Simulation summary

Crystal & System & Method & Surface ionization energy [eV] \\
\hline
calcite-type CrBO$_3$ & (10-14) facet & r2SCAN+U & 6.68 \\